Computed values

orthorhombic MgIrAl2 (Cmcm) by DFT (r2SCAN) => elastic modulus c44 31.2 GPa, elastic modulus c55 72.1 GPa, elastic modulus c66 59.3 GPa
triclinic C12H14Cl2N2O8 (P-1) by r2SCAN+rVV10 => elastic modulus c24 0.3 GPa, elastic modulus c25 0.1 GPa, elastic modulus c26 1.5 GPa, elastic modulus c34 0.0 GPa, elastic modulus c35 2.0 GPa, elastic modulus c36 3.7 GPa
YPSe4 (P-1) by r2SCAN+rVV10 => elastic modulus c24 -1.6 GPa, elastic modulus c25 0.4 GPa, elastic modulus c26 0.5 GPa, elastic modulus c34 2.9 GPa, elastic modulus c35 -0.2 GPa, elastic modulus c36 0.7 GPa
pyrite-type RuSe2 by DFT (r2SCAN) => elastic modulus c11 335 GPa, elastic modulus c12 56.3 GPa, elastic modulus c44 84.6 GPa